Calculated properties

We ran r2SCAN+rVV10 shifted to the HSE06 gap on Li2ThBr6 (P-31m) and found that its refractive index in the long-wavelength limit is 1.86, its ion-clamped dielectric constant is 3.47, its real part of the complex refractive index at 589 nm is 1.90, its long-wavelength refractive-index anisotropy is 0.038, its optical anisotropy Δn (589 nm) is 0.042 and its constringence is 31.
We ran r²SCAN on Sc2NiGeSi (C2/m, no. 12) and found that its formation energy per atom is -0.9 eV per atom.
We ran r2SCAN with spin–orbit coupling on C28H26N4O8 (P-1, no. 2) and found that its hole-band spin splitting is 0.00 meV, its coefficient α of the SOC-induced valence-band spin splitting is 0.00 eV Å, its CB spin splitting is 0.00 meV and its spin-splitting parameter α of the conduction band is 0.00 eV Å.
When GePdNi2Si2 (P4mm, no. 99) is calculated with r²SCAN, the ρ_0 × λ (∥ c) is 13.26 10⁻¹⁶ Ω m².
We ran r²SCAN on delta-Pd2Al3 and found that its shear modulus is 74.1 GPa, its Young's modulus E is 189 GPa, its Poisson's ratio (μ) is 0.28, its volumetric mass density is 6.14 g/cm^3, its bulk modulus of elasticity is 141 GPa and its A_U is 0.12. Experimentally, Pd2Al3 (P-3m1) has a density of 6.132 g/cm³ (X-ray).
When Hf2V2C3N (R-3m) is calculated with PET-MAD-S 1.6 (machine-learned potential), the lowest zone-center optical phonon frequency (negative if imaginary) is 91.91 cm-1.
We ran r²SCAN on Sr2Pt4Ge3P (P-4m2, no. 115) and found that its calculated E_gap with SO coupling is 0.00 eV.
We ran r²SCAN on Y6Ni2Rh (Immm) and found that its free-carrier plasma energy without interband screening is 1.73 eV, its lowest bare plasma energy over all polarisations is 1.51 eV, its energy of the lowest plasmon mode is 12.36 eV, its localized surface plasmon resonance quality factor −ε_1/ε_2 at 633 nm is 0.06, its solar absorptance α_s (opaque) is 44 % and its visible transmittance T_vis at a film thickness of 10 nm is 24 %.
When Na3PuBr7 (Cm, no. 8) is calculated with r2SCAN+rVV10, the magnetization is 0.13 T.
When a disordered solid solution of GaAlAs (Ga content 74.5%) (F-43m, no. 216) is calculated with r²SCAN, the mixing energy is 2.6 meV atom⁻¹, the regular-solution interaction parameter is 0.027 eV per shared site, the volumetric mass density is 4.87 g/cm^3 and the V/V_Vegard − 1 is 0.0 %.
When YPd2GeSi (P4/nmm, no. 129) is calculated with r²SCAN, the number of 4p electrons per germanium atom in filled states is 2.8, the centroid of the occupied Ge 4p PDOS (E_F = 0) is -3.68 eV, the number of 3p electrons per silicon atom in filled states is 2.9 and the centroid of the occupied Si 3p PDOS (E_F = 0) is -3.50 eV.
When Ba6Zn6ZrS14 (I4/mcm, no. 140) is calculated with r2SCAN+rVV10, the calculated smallest valence-to-conduction band separation at the same k-point is 2.06 eV.
We ran HSE12 on La-site Ba (Ba(La)) in SrLa2O4 (Fd-3m, no. 227) (site fraction 1/8) and found that its calculated max. energy gap near E_F is 4.434 eV, its calculated highest occupied to lowest unoccupied eigenvalue gap is 0.571 eV, its net spin magnetisation per cell is 1 Bohr magnetons and its maximum spin magnetic moment on a single atom is 0.269 Bohr magnetons.
When CsCl4 (P21/c) is calculated with r2SCAN+rVV10, the shear modulus is 5.2 GPa, the Young's modulus E is 13.6 GPa, the Poisson's ratio (μ) is 0.32, the volumetric mass density is 2.95 g/cm^3, the bulk modulus of elasticity is 12.1 GPa and the A_U is 2.5.
When Cs4HfS4 (I-42m, no. 121) is calculated with r2SCAN+rVV10, the m_e* (DOS) is 0.92 m_e, the CB effective density of states at room temperature is 2.2e+19 cm^-3, the E_CB2 − E_CB1 is 0.40 eV, the effective hole mass is 3.1 m_e, the valence-band density-of-states effective mass is 5.4 m_e and the N_V (300 K) is 3.2e+20 cm^-3.
We ran r2SCAN+U on Cs4Co3F10 (P-1, no. 2) and found that its stiffness coefficient c24 is 0.0 GPa, its stiffness coefficient c25 is -0.1 GPa, its stiffness coefficient c26 is 0.0 GPa, its stiffness coefficient c34 is -0.1 GPa, its stiffness coefficient c35 is -0.1 GPa and its stiffness coefficient c36 is 0.1 GPa.